Simulation summary

Q: What does HSE06 give for 6H SiC(0001)B with a P6$_{3}$mc ZnO(10$\bar{1}$0) overlayer (remark: this method missed its lab check)?
A: The E$_{c}$(ZnO) - E$_{c}$(SiC) is -3.06 eV.

Q: What does r²SCAN+rVV10 with dielectric-dependent hybrid r²SCAN band edges give for F$\bar{4}$3m BeTe(110) with a Fd$\bar{3}$m Ge(110) overlayer (remark: this method missed its lab check)?
A: The E$_{c}$(Ge) - E$_{c}$(BeTe) is -0.92 eV.

Task: estimate the HSE06 result for F-43m ZnS(110) on F-43m BeSe(110) (remark: this method missed its lab check).
Answer: E$_{c}$(ZnS) - E$_{c}$(BeSe) -0.51 eV